Simulation summary

At the r²SCAN level, MgSn(AsO4)2 [C2/m] shows an elastic tensor component C46 of 6.0 GPa.
At the r²SCAN level, yttrium nickel phosphide (YNi2P2) [P4/nmm] shows an elastic tensor component C11 of 231 GPa, an elastic tensor component C12 of 106 GPa, an elastic tensor component C13 of 115 GPa, an elastic tensor component C33 of 254 GPa, an elastic tensor component C44 of 89.7 GPa and an elastic tensor component C66 of 55.7 GPa.
According to r²SCAN, Y3Pd2Au intermetallic [P21/m] has an elastic tensor component C44 of 33.6 GPa, an elastic tensor component C55 of 24.7 GPa, an elastic tensor component C66 of 36.3 GPa, an elastic tensor component C15 of 3.2 GPa, an elastic tensor component C25 of 1.5 GPa and an elastic tensor component C35 of 1.2 GPa.
According to r²SCAN, tungsten boride (W4B3) [C2/m] has an elastic tensor component C44 of 208 GPa, an elastic tensor component C55 of 192 GPa, an elastic tensor component C66 of 184 GPa, an elastic tensor component C15 of -40.9 GPa, an elastic tensor component C25 of 24.1 GPa and an elastic tensor component C35 of -11.4 GPa.
At the r²SCAN level, L21 Ru2VGe shows an elastic tensor component C11 of 424 GPa, an elastic tensor component C12 of 176 GPa and an elastic tensor component C44 of 117 GPa.
At the r²SCAN level, Sr2Ir4Ge3As [P-4m2] shows an elastic tensor component C11 of 194 GPa, an elastic tensor component C12 of 119 GPa, an elastic tensor component C13 of 106 GPa, an elastic tensor component C33 of 190 GPa, an elastic tensor component C44 of 57.6 GPa and an elastic tensor component C66 of 51.4 GPa.
According to r²SCAN, iron ruthenium phosphide (FeRuP4) [P2/m] has an elastic tensor component C11 of 424 GPa, an elastic tensor component C12 of 124 GPa, an elastic tensor component C13 of 98.5 GPa, an elastic tensor component C22 of 323 GPa, an elastic tensor component C23 of 37.6 GPa and an elastic tensor component C33 of 489 GPa.
According to r²SCAN, Pt6CuGa [Fm-3m] has an elastic tensor component C11 of 306 GPa, an elastic tensor component C12 of 210 GPa and an elastic tensor component C44 of 87.8 GPa.